Calculated properties

1. MoN2 [P-6m2]: r2SCAN isochoric molar heat capacity at 50 K 1.5 J/(mol K), isochoric molar heat capacity at 100 K 9.3 J/(mol K), isochoric molar heat capacity at 200 K 29.1 J/(mol K), isochoric molar heat capacity at 298 K 44.4 J/(mol K), isochoric molar heat capacity at 600 K 63.9 J/(mol K), isochoric molar heat capacity at 1000 K 70.5 J/(mol K)
2. CaNi3AgB [P6/mmm]: r2SCAN energy above the convex hull 0.0 meV atom⁻¹, cohesive energy per atom 4.50 eV per atom, D(EF) 0.30 per eV per atom, γ_bare 4.20 mJ/(mol K²), density 6.84 g/cm³
3. NiTaO4 [I41md]: r2SCAN+U isochoric molar heat capacity at 50 K 14.4 J/(mol K), isochoric molar heat capacity at 100 K 42.6 J/(mol K), isochoric molar heat capacity at 200 K 88.2 J/(mol K), isochoric molar heat capacity at 298 K 112.8 J/(mol K), isochoric molar heat capacity at 600 K 138.0 J/(mol K), isochoric molar heat capacity at 1000 K 145.2 J/(mol K)
4. Rh-Co compound RhCo₆ [#12], +1% biaxial strain in the (001) plane: PBEsol+DMFT Sommerfeld coefficient 104.02 mJ/(mol K²)
5. Ca₂Ge₃O₈ [#12]: r2SCAN lattice vibrational entropy at 50 K 8 J/(mol K), lattice vibrational entropy at 100 K 40 J/(mol K), lattice vibrational entropy at 200 K 126 J/(mol K), lattice vibrational entropy at 298 K 209 J/(mol K), lattice vibrational entropy at 600 K 399 J/(mol K), lattice vibrational entropy at 1000 K 556 J/(mol K)
6. amorphous Ti–Sr–O (30.6 at.% Ti, 4.2 at.% Sr and 65.3 at.% O): r2SCAN+rVV10 (remark: a learned potential made the glass) S_vib(300 K) 2.15 k_B per atom, phonon zero-point energy 72.7 meV atom⁻¹
7. calcium yttrium telluride CaY₆Te₈ [#225]: r2SCAN+rVV10, harmonic, at constant volume harmonic phonon specific heat Cph at 298 K using the r2SCAN functional 363 J/(mol K)
8. Sc₅Si₂Te [#140]: r2SCAN energy above the convex hull 46 meV atom⁻¹, cohesive energy per atom 4.81 eV per atom, D(EF) 0.74 per eV per atom, γ_bare 14.08 mJ/(mol K²), density 4.10 g/cm³, formation enthalpy with spin-orbit coupling -0.838 eV per atom
9. La-Pt-Cu-Al compound La₂Pt₄CuAl₃ [#115]: r2SCAN energy above the convex hull 33 meV atom⁻¹, cohesive energy per atom 5.59 eV per atom, D(EF) 0.61 per eV per atom, γ_bare 14.4 mJ/(mol K²), density 10.41 g/cm³, formation enthalpy with spin-orbit coupling -1.046 eV per atom
10. zirconium phosphide ZrP₅ [#11]: r2SCAN cohesive energy per atom 4.24 eV per atom, D(EF) 0.24 per eV per atom, γ_bare 3.42 mJ/(mol K²), density 3.76 g/cm³
11. zirconium palladium hydride Zr₂PdH₂ [#139]: r2SCAN energy above the convex hull 61 meV atom⁻¹, cohesive energy per atom 4.62 eV per atom, D(EF) 0.68 per eV per atom, γ_bare 7.95 mJ/(mol K²), density 7.48 g/cm³
12. CaAlO₄B [#37]: r2SCAN isochoric molar heat capacity at 50 K 14.7 J/(mol K), isochoric molar heat capacity at 100 K 43.4 J/(mol K), isochoric molar heat capacity at 200 K 84.7 J/(mol K), isochoric molar heat capacity at 298 K 111.3 J/(mol K), isochoric molar heat capacity at 600 K 149.1 J/(mol K), isochoric molar heat capacity at 1000 K 163.8 J/(mol K)
13. Ba-Mg-Pd compound BaMg₉Pd₃ [#12]: r2SCAN energy above the convex hull 64 meV atom⁻¹, cohesive energy per atom 2.62 eV per atom, D(EF) 0.51 per eV per atom, γ_bare 15.6 mJ/(mol K²), density 4.03 g/cm³
14. NiPt2 [Pnma]: r2SCAN energy above the convex hull 23 meV atom⁻¹, cohesive energy per atom 5.44 eV per atom, D(EF) 0.89 per eV per atom, γ_bare 6.30 mJ/(mol K²), density 17.74 g/cm³, formation enthalpy with spin-orbit coupling -0.090 eV per atom
15. Y-Ga compound Y₅Ga₆ [#65]: r2SCAN energy above the convex hull 2 meV atom⁻¹, cohesive energy per atom 4.19 eV per atom, D(EF) 0.49 per eV per atom, γ_bare 12.6 mJ/(mol K²), density 5.64 g/cm³
16. Ba3Pd4Al7 [C2/m]: r2SCAN energy above the convex hull 103 meV atom⁻¹, cohesive energy per atom 3.99 eV per atom, D(EF) 0.49 per eV per atom, γ_bare 16.2 mJ/(mol K²), density 5.31 g/cm³